{"compound": "BeZn4S5", "space_group": "I-4m2", "system": "under biaxial strain of +2.4% in the (001) plane", "method": "r2SCAN meta-GGA", "relative change in the (001) interplanar spacing [%]": -2.700}